DFT results

formula  symmetry  case  functional  surface energy [J/m²]
MnPtO4  I41md  (100) surface  r2SCAN meta-GGA  1.25